* wurtzite BAs: r²SCAN unit cell volume 54.73 Å³, number of formula units Z 2